Simulation summary

orthorhombic Ba3ZrTi2O9 in Pmm2, #25 was studied in r2SCAN meta-GGA, where its unit cell volume equals 205.2 Å³ and its number of atoms in the cell equals 15.

Within DFT-LDA, MgHfPt2 in Fm-3m is found to have a conventional cell volume of 261.0 Å³ and a number of atoms in the cell of 16.

Within MACE-MPA-0 (machine-learned potential), trigonal AuNiSnBi in P3m1, #156 is found to have a cell volume (4 atoms) of 87.19 Å³ and a volume per atom of 21.80 Å³.

Within PET-OMat-S (machine-learned potential), orthorhombic Ba2VO4 in Fmmm, #69 is found to have a cell volume (28 atoms) of 442.9 Å³.